Simulation summary

r2SCAN meta-GGA gives Rh7B3 [#186] a reflectance at a wavelength of 450 nm of 56 %, a reflectance at a wavelength of 550 nm of 63 %, a reflectance at a wavelength of 633 nm of 67 % and a reflectance at a wavelength of 650 nm of 68 %.
r2SCAN+rVV10 gives ordered La3IrTe0.5Se1.5 [#12] a reflectance at a wavelength of 450 nm of 36 %, a reflectance at a wavelength of 550 nm of 29 %, a reflectance at a wavelength of 633 nm of 23 % and a reflectance at a wavelength of 650 nm of 22 %.
r2SCAN meta-GGA predicts that La2PtAl6Si4 [R-3m] has a reflectance at a wavelength of 450 nm of 48 %, a reflectance at a wavelength of 550 nm of 46 %, a reflectance at a wavelength of 633 nm of 52 % and a reflectance at a wavelength of 650 nm of 52 %.
r2SCAN meta-GGA predicts that Ba2Pt2InSn3 [#8] has a reflectance at a wavelength of 450 nm of 43 %, a reflectance at a wavelength of 550 nm of 44 %, a reflectance at a wavelength of 633 nm of 46 % and a reflectance at a wavelength of 650 nm of 46 %.
r2SCAN meta-GGA predicts that NiCu3 [Pmmm] has a reflectance at a wavelength of 450 nm of 60 %, a reflectance at a wavelength of 550 nm of 64 %, a reflectance at a wavelength of 633 nm of 65 % and a reflectance at a wavelength of 650 nm of 65 %.
r2SCAN meta-GGA gives YFe3Si2 [P6/mmm] a reflectance at a wavelength of 450 nm of 50 %, a reflectance at a wavelength of 550 nm of 49 %, a reflectance at a wavelength of 633 nm of 56 % and a reflectance at a wavelength of 650 nm of 56 %.
r2SCAN meta-GGA gives CaRhPdSn2 [#129] a reflectance at a wavelength of 450 nm of 48 %, a reflectance at a wavelength of 550 nm of 64 %, a reflectance at a wavelength of 633 nm of 63 % and a reflectance at a wavelength of 650 nm of 63 %.
r2SCAN meta-GGA predicts that MgAgZn2 [#59] has a reflectance at a wavelength of 450 nm of 78 %, a reflectance at a wavelength of 550 nm of 75 %, a reflectance at a wavelength of 633 nm of 68 % and a reflectance at a wavelength of 650 nm of 67 %.
r2SCAN meta-GGA gives Mg7In5 [C2/m] a reflectance at a wavelength of 450 nm of 88 %, a reflectance at a wavelength of 550 nm of 88 %, a reflectance at a wavelength of 633 nm of 87 % and a reflectance at a wavelength of 650 nm of 87 %.
r2SCAN meta-GGA gives Ta2CuZn3 [P63/mmc] a reflectance at a wavelength of 450 nm of 49 %, a reflectance at a wavelength of 550 nm of 52 %, a reflectance at a wavelength of 633 nm of 58 % and a reflectance at a wavelength of 650 nm of 59 %.
r2SCAN meta-GGA predicts that Sc6C2OS3 [#12] has a reflectance at a wavelength of 450 nm of 30 %, a reflectance at a wavelength of 550 nm of 29 %, a reflectance at a wavelength of 633 nm of 18 % and a reflectance at a wavelength of 650 nm of 17 %.
r2SCAN meta-GGA gives CaPd3Au2 [P6/mmm] a reflectance at a wavelength of 450 nm of 54 %, a reflectance at a wavelength of 550 nm of 60 %, a reflectance at a wavelength of 633 nm of 62 % and a reflectance at a wavelength of 650 nm of 62 %.